First-principles data

With DFT (r2SCAN), we obtain for intermetallic Sr2Pt3In5 in Cmc21, #36 a worst-axis resistivity scaling figure of merit ρ0 × λ of 44.6 ×10⁻¹⁶ Ω m².
Calculations on palladium gallium telluride (Pd8GaTe2) in C2/m, #12 with DFT (r2SCAN) yield a worst-axis resistivity scaling figure of merit ρ0 × λ of 23.4 ×10⁻¹⁶ Ω m².